DFT results

[GGA-PBEsol] HfSi3CGe3 (space group Pmm2): volume of the unit cell (8 atoms) = 154.4 Å³
[HSE] LuHfTaO6 (space group Pmn2_1): volume of the unit cell = 207.5 Å³, number of formula units Z = 2, volume per atom = 11.53 Å³
[GGA-PBEsol] Ag (space group Im-3m): volume of the unit cell (2 atoms) = 33.93 Å³, volume per atom = 16.96 Å³
[GGA-PBEsol] Co7Al (space group Fm-3m): volume of the unit cell = 343.1 Å³, number of formula units Z = 4
[r2SCAN+rVV10] Na4SnS4 (space group P-42_1c): volume of the unit cell (18 atoms) = 417.6 Å³, volume per atom = 23.20 Å³
[r2SCAN+rVV10] KAgTe (space group P-6m2): volume of the unit cell (Z = 1) = 94.38 Å³
[GGA-PBE] AlAs: volume of the unit cell = 188.7 Å³, number of atoms in the cell = 8, volume per atom = 23.59 Å³
[r²SCAN] Hf2Zn (space group I4/mmm): volume of the unit cell = 117.1 Å³, number of formula units Z = 2
[GGA-PBEsol] Rb2HgSe (space group Fm-3m): volume of the unit cell = 540.6 Å³, number of formula units Z = 4
[PBE+D3(BJ)] In3Al2GaSe6 (space group Cm): volume of the unit cell = 571.1 Å³, number of atoms in the cell = 24
[GGA-PBEsol] SiGe (space group Pmma): volume of the unit cell = 85.77 Å³, number of formula units Z = 2, volume per atom = 21.44 Å³
[r²SCAN] Ga5BSb6 (space group Pmm2): volume of the unit cell = 322.0 Å³, number of atoms in the cell = 12
[r2SCAN+rVV10] Sn4SeS3 (space group Pm): volume of the unit cell = 199.4 Å³, number of formula units Z = 1
[r2SCAN+U] KMnNpCl6 (space group P-31c): volume of the unit cell = 557.5 Å³, number of formula units Z = 2
[r²SCAN] TiSi2N4 (space group P-3m1): volume of the unit cell = 73.08 Å³, number of atoms in the cell = 7, volume per atom = 10.44 Å³
[GGA-PBEsol] PbFCl-type NdSF: volume of the unit cell = 102.9 Å³, number of formula units Z = 2
[r²SCAN] RhAcN (space group P4/mmm): volume of the unit cell (3 atoms) = 58.65 Å³, volume per atom = 19.55 Å³
[PET-OMat-S (machine-learned potential)] Na2FeO3 (space group Cmc2_1): volume of the unit cell = 353.1 Å³, number of formula units Z = 4
[Stillinger-Weber (force field)] CdHgSe2 (space group R3m): volume of the unit cell (hexagonal axes) = 334.9 Å³, number of atoms in the cell = 12
[GGA-PBEsol] Al4GaN4As (space group Imm2): volume of the unit cell = 250.4 Å³, number of atoms in the cell = 20, volume per atom = 12.52 Å³
[r²SCAN] TlCdF3 (space group Pm-3m) (remark: doubtful: two programs disagree under PBEsol): volume of the unit cell (Z = 1) = 86.34 Å³, volume per atom = 17.27 Å³
[r2SCAN+D4] Li2CdGe (space group P6_3/mmc): volume of the unit cell (8 atoms) = 146.1 Å³, volume per atom = 18.26 Å³
[GGA-PBE] SmMn9Sn4 (space group I4/mcm): volume of the unit cell = 927.9 Å³, number of formula units Z = 4
[PET-OMat-S (machine-learned potential)] Ta2W2Ir (space group I4/mmm): volume of the unit cell (10 atoms) = 166.7 Å³
[r2SCAN+D3(BJ)-ATM] TiPd5Si4 (space group P4/mmm): volume of the unit cell = 141.7 Å³, number of formula units Z = 1
[MACE-MPA-0 (machine-learned potential)] Co2P (space group Fm-3m): volume of the unit cell = 136.2 Å³, number of atoms in the cell = 12, volume per atom = 11.35 Å³
[r²SCAN] Ta4W3Ru (space group Im-3m): volume of the unit cell (16 atoms) = 263.8 Å³
[HSE] BaO (space group F-43m): volume of the unit cell (8 atoms) = 206.7 Å³, volume per atom = 25.83 Å³
[CAM-B3LYP] InGa2BAs4 (space group Pmm2): volume of the unit cell (8 atoms) = 171.5 Å³
[r2SCAN+rVV10] InRuI6 (space group C2): volume of the unit cell (Z = 2) = 579.2 Å³
[vdW-DF3-opt1] Zn2In (space group Cmcm): volume of the unit cell = 220.0 Å³, number of formula units Z = 4, volume per atom = 18.33 Å³
[r2SCAN+rVV10] KOH·H2O (space group Cmc2_1): volume of the unit cell = 244.8 Å³, number of formula units Z = 4